DFT results

With PBEsol+DMFT, we obtain for Ti4CoNi3 (Cm) an electronic heat capacity coefficient γ of 18.304 mJ/(mol K²). With PBEsol+DMFT, we obtain for V2InN (P63/mmc) (on the lattice of Ti2InN) an electronic heat capacity coefficient γ of 13.804 mJ/(mol K²). With PBEsol+DMFT, we obtain for a film with its surfaces parallel to the (0001) planes of RhPd (thickness ≈ 9 Å, indexed as {0001} in the underlying hexagonal cell) an electronic heat capacity coefficient γ of 7.674 mJ/(mol K²). Calculations on Ni3SnN (Pm-3m) (+3% (111) biaxial strain) with PBEsol+DMFT yield an electronic heat capacity coefficient γ of 11.070 mJ/(mol K²). With PBEsol+DMFT, we obtain for TiSiSb (P4/nmm) an electronic heat capacity coefficient γ of 3.549 mJ/(mol K²). With PBEsol+DMFT, we obtain for Co2AgNi5 (P2) (+1.5% (001) biaxial strain) an electronic heat capacity coefficient γ of 230.72 mJ/(mol K²). With PBEsol+DMFT, we obtain for La2Ru3RhSi2P2 (C2) an electronic heat capacity coefficient γ of 7.92 mJ/(mol K²). With PBEsol+DMFT, we obtain for the SrRh2Zn2(100) surface (I4/mmm) (4.3 Å thick film) an electronic heat capacity coefficient γ of 5.330 mJ/(mol K²).